When neutral antisite Mn on the Fe sublattice in tetragonal Sr$_2$MnFeO$_6$ [P4/mmm, no. 123] (40 atoms/cell) is calculated with PBEsol, the electronic density of states near the Fermi level (within about 0.4 eV) is 0.384 states/eV per atom, the spin polarisation in the vicinity of the Fermi level is 49.08 %, the total spin moment per cell is 25.74 Bohr magnetons and the largest atomic spin magnetic moment is 2.683 Bohr magnetons.

When Y2BiTe [P4/mmm] is calculated with PBEsol, the electronic density of states near the Fermi level (within about 0.4 eV) is 0.397 states/eV per atom and the E − E(R$\bar{3}$m ordering) is -4.624 meV/atom.

When orthorhombic Mg$_6$Sn$_2$Ge [Immm, no. 71] is calculated with r²SCAN, the m$_e$* is 0.29 m0.

We ran r2SCAN+rVV10 on monoclinic Hg$_2$Ge$_2$P$_3$As [C2, no. 5] and found that its calculated E$_g$^dir is 0.162 eV.

We ran HSE06 on tetragonal HgCdGeSiP$_4$ [I$\bar{4}$, no. 82] and found that its calculated energy band gap is 1.73 eV.

When orthorhombic ZrFe$_4$As$_2$ [Pnnm, no. 58] is calculated with r²SCAN, the atomic volume is 14.1 Å^3/atom.

We ran r2SCAN+SOC on neutral antisite vanadium on the Ga sublattice in rhombohedral V$_5$Ga$_2$C$_3$ [R$\bar{3}$m, no. 166] (40 atoms/cell) and found that its electronic density of states near the Fermi level (within about 0.4 eV) is 0.547 states/eV per atom.

When orthorhombic Ca$_6$PdAu$_5$ [Cmmm, no. 65] is calculated with r²SCAN, the reflectance dip wavelength is 600 nm and the R at the reflectance dip is 52 %.

We ran HSE06 on rhombohedral Cd$_5$SSe$_3$Te [R3m, no. 160] and found that its calculated energy band gap is 0.80 eV.

We ran optB88-vdW on tetragonal Tl$_2$CdZnF$_6$ [P4/mmm, no. 123] and found that its Hill shear modulus is 27.60 GPa, its VRH-averaged elastic modulus E is 74.16 GPa, its C$_{11}$ is 136.2 GPa, its C$_{12}$ is 52.07 GPa and its C$_{13}$ is 50.36 GPa.

We ran r2SCAN+U on Ba3MnPu2O9 [P-3m1] and found that its density of states effective mass for electrons is 24 m0, its CB effective density of states at room temperature is 2.9e+21 cm⁻³, its gap to the next-higher conduction band in the same spin channel is 0.00 eV, its effective mass of holes is 7.2 m0, its valence band DOS mass is 10 m0 and its hole effective density of states (Nv) at room temperature is 8.3e+20 cm⁻³.

We ran r²SCAN on orthorhombic EuCr$_2$B$_6$ [Immm, no. 71] and found that its europium 5d density of states at the Fermi energy per eV per europium atom is 0.23, its europium 4f density of states at the Fermi energy per eV per europium atom is 0.63, its chromium 3d density of states at the Fermi energy per eV per chromium atom is 0.90 and its boron 2p density of states at the Fermi energy per eV per boron atom is 0.11.